Calculated properties

Formula & Symmetry & Case & Method & Remark & Result \\
\hline
CdInSbTe & R3m & (01-18) surface & HSE06, as a correction to r²SCAN+rVV10 & - & surface HSE06 ionization potential 5.17 eV; surface HSE06 electron affinity 4.36 eV \\
Sr2ZrO4 & Pbam & (101) surface & HSE06, as a correction to r²SCAN & - & surface HSE06 ionization potential 5.31 eV; surface HSE06 electron affinity 0.20 eV \\
Na2 O8 Se2 Sn1 (0001) surface & R-3m, No. 166 & atoms: as cut & HSE06, as a correction to r²SCAN & - & surface HSE06 ionization potential 4.52 eV; surface HSE06 electron affinity 0.54 eV \\
C2 Li1 Mn1 O6 (01-1) surface & P-1, No. 2 & - & HSE06, as a correction to r²SCAN+rVV10 & about 1.4 eV less on a face of like energy & surface HSE06 ionization potential 8.05 eV; EA (HSE06, most stable surface) 5.02 eV \\